Computed values

Calculations on Cr1 Ni1 Si1 (space group Pnma, #62) (double counting: fixed, bands: pbesol, kelvin: 600) with PBEsol+DMFT at 600 K with a fixed double counting yield a magnetic ions' share of the states at the poorer edge of the gap by DMFT, taken as 0 if there is no gap or a wide band sets it of 0.00 %. Calculations on CeCoGa (space group C2/m) with DFT (r2SCAN) yield an absorption of a small sphere in water (400 to 700 nm) of 12 μm²/μm³ and an absorption of a small sphere in water (700 to 1350 nm) of 4.5 μm²/μm³. With r²SCAN+rVV10, we obtain for C15H19NO2 (space group P-1, #2) a calculated band gap of 4.75 eV. Calculations on Sn1 Ta1 V2 (space group Cmcm, #63) (under biaxial strain of -1.5% in the (001) plane) with DFT (r2SCAN) yield a lowest optical phonon at the zone centre (negative if imaginary) of 87.71 cm⁻¹. With DFT (r2SCAN), we obtain for Pt4Ag2Au5 (space group P-1) a plasma frequency of 5.16 eV, a rms Fermi velocity of 6.82 ×10⁵ m/s, a resistivity times mean free path of 13.8 ×10⁻¹⁶ Ω m², a lowest plasma frequency of 4.54 eV, a highest plasma frequency of 5.59 eV and a resistivity times mean free path along best axis of 11.7 ×10⁻¹⁶ Ω m². With HSE06 with spin–orbit coupling, we obtain for n-type carriers in Ge1 S1 Se1 (space group Pmm2, #25) a Seebeck coefficient at 900 K (doping 1e+18 per cm³) of -506 μV/K, a Seebeck coefficient at 900 K (doping 1e+19 per cm³) of -368 μV/K, a Seebeck coefficient at 900 K (doping 1e+20 per cm³) of -201 μV/K and a Seebeck coefficient at 900 K (doping 1e+21 per cm³) of -88 μV/K. Calculations on Cd3 Mg2 Se2 Te3 (space group Imm2, #44) (at 2 GPa) with DFT (r2SCAN) yield a lattice constant a of 4.436 Å, a lattice constant b of 4.438 Å, a lattice constant c of 31.02 Å, a density of 5.039 g/cm³ and a mean distance to the nearest neighbour of 2.674 Å. With DFT (r2SCAN), we obtain for a (100) slab of B4 S7 Sr1 (space group Pmn2_1, #31) (outermost layer SrS, subsurface BS2 and, on the other side, outermost layer BS2, subsurface S) a mean surface energy of 0.56 J/m², a filled surface states above valence top of 0.24 eV, an empty surface states below conduction bottom of 1.39 eV and a mean tensile surface stress averaged over directions of 0.5 N/m. Calculations on dilute boron on the silicon site in Ge1 Si1 Ti1 (space group C2/c, #15) with DFT (r2SCAN) (remark: with a chemical potential of -0.27 eV for the replaced atom) yield a heat of solution from its element of 1.62 eV. Calculations on Ag1 Ga1 La2 S5 (space group Cmc2_1, #36) (evaluated at temperature T = 300 K) with DFT (r2SCAN) yield a cubic forces at classical thermal displacements percent of harmonic of 19, a four phonon percent of heat carrying phonons scattering of 18 and a tunnelling percent of conductivity of 22. With DFT (r2SCAN), we obtain for Ni6 Si1 Y12 (space group Im-3, #204) a mean Bader charge (Ni) of -1.86 e and a mean Bader charge (Si) of -2.42 e. With DFT (r2SCAN), we obtain for Al5 Cu2 Hf1 (space group I4/mmm, #139) an elastic constant (C11) of 228 GPa, an elastic constant (C12) of 49.8 GPa, an elastic constant (C13) of 91.8 GPa, an elastic constant (C33) of 183 GPa, an elastic constant (C44) of 100 GPa and an elastic constant (C66) of 63.5 GPa.